Simulation summary

With r2SCAN+rVV10 with HSE06 band edges, we obtain for the CuBSe₂(103) (I-42d)/MoS₂(0001) (P6₃/mmc) interface a VBO (film relative to the substrate) of 0.388 eV and a CBO (film relative to the substrate) of 1.29 eV.
With PBEsol, we obtain for InAl₂GaAs₂Sb₂ (Pm) (+1.5% biaxial strain in the (010) plane, other dimensions held) (remark: without LO-TO splitting) a maximum zone-center phonon frequency (no LO-TO splitting) of 335 cm^-1.
Calculations on the (111) surface of PrSn3 (Pm-3m) with LDA yield a WF of 4.08 eV.
With r2SCAN, we obtain for NiPt₃Al₂ (Cmmm) a bare intraband plasma frequency ħω_p of 4.27 eV, a smallest principal Drude plasma energy ħω_p of 3.33 eV, a lowest plasmon energy of 19.67 eV, an αs (opaque sample) of 40 %, a luminous transmittance of a 10 nm thick film of 17 % and an energy width ΔE of the hyperbolic window of 0.00 eV.
With PBEsol+DMFT, we obtain for Hf3Nb3Sn2 (R32) (1 + 1 superlattice) a theoretical band gap of 0.00 eV.
Calculations on Ba₄SnP (P4/mmm) with r2SCAN yield an interband ε2 at 0.5 eV of 2.4, an interband ε2 at 0.75 eV of 7.0, an interband ε2 at 1 eV of 3.7, an interband ε2 at 1.25 eV of 5.4, an interband ε2 at 1.5 eV of 7.4 and an interband ε2 at 2 eV of 7.2.
Calculations on vanadium substituting for beryllium in B3 BeSe (in the growth that favours it most) with r2SCAN with HSE06 band edges yield a formation energy in the +2 charge state with the Fermi level at the valence band maximum of 0.60 eV, a formation energy in the +1 charge state with the Fermi level at the valence band maximum of 0.18 eV, a formation energy in the 0 charge state with the Fermi level at the valence band maximum of 1.87 eV, a formation energy in the -1 charge state with the Fermi level at the valence band maximum of 5.29 eV and a formation energy in the -2 charge state with the Fermi level at the valence band maximum of 9.62 eV.
Calculations on K₂Y₂Se₃ (R-3m) with r2SCAN+rVV10 yield a sliding energy barrier of 0.24 meV/Å^2 and an interlayer sliding barrier (at the harder gap if there are two) of 0.24 meV/Å^2.
Calculations on La4SiBi2 (I-42d) with r2SCAN+rVV10 (remark: metallic, and in good metals electrons carry most of the heat) yield a bulk modulus divided by modulus of rigidity of 1.74, a longitudinal acoustic velocity of 3.46 km/s, a transverse elastic wave velocity vt of 1.97 km/s, a Debye-averaged speed of sound of 2.19 km/s, a θ_Debye of 205 K and a κ_min of 0.41 W m⁻¹ K⁻¹.
With r2SCAN, we obtain for SrAg2In4 (Pnma) a number of electrons in occupied 4d states per Ag atom of 9.8, a normalized first moment of the occupied Ag 4d projected density of states about EF of -5.29 eV, a number of electrons in occupied 5s states per In atom of 1.3, a normalized first moment of the occupied In 5s projected density of states about EF of -5.35 eV, a number of electrons in occupied 5p states per In atom of 2.2 and a normalized first moment of the occupied In 5p projected density of states about EF of -2.77 eV.
With r2SCAN, we obtain for Ag₂Ga₂Bi (I4/mmm) an energy width ΔE of the hyperbolic window of 0.00 eV and an interband ε2 averaged over 800–2500 nm of 40.
With HSE06, we obtain for Na₂Pd₃S₄ (Fddd) a theoretical band gap of 1.63 eV.
Calculations on Na₄AuIBrCl (P2/m) (+0.8% uniaxial strain along [001]) with r2SCAN (remark: without LO-TO splitting) yield a maximum zone-center phonon frequency (no LO-TO splitting) of 197 cm^-1.
With r2SCAN, we obtain for KCuSe (P63/mmc) (at 300 K) an intragranular κ_lat along the a axis (grain size 100 nm) of 2.5 W m⁻¹ K⁻¹, a lattice contribution to the thermal conductivity along b within one grain of size 100 nm of 2.5 W m⁻¹ K⁻¹ and a lattice thermal conductivity along the c axis within a single 100 nm grain of 1.1 W m⁻¹ K⁻¹.
With r2SCAN, we obtain for Ba₈Nb₇VO₂₈ (Cm) a calculated density of 4.21 g cm⁻³, an energy above the convex hull of competing phases of 106 meV atom⁻¹ and a cohesion energy of 6.37 eV atom⁻¹.
With r2SCAN, we obtain for Co₂Ni₃ (I4/mmm) a modulus of rigidity of 95.5 GPa, a Young's modulus E of 251 GPa, a Poisson's ratio of 0.31, a calculated density of 9.22 g cm⁻³, a bulk modulus B of 223 GPa and a universal anisotropy of 3.1. When Co0.4Ni0.6 (alloy, Fm-3m) is measured, the Young's modulus is 199.07 GPa (film, electrodeposited) and the density is 9 g/cm³ (film, electrodeposited).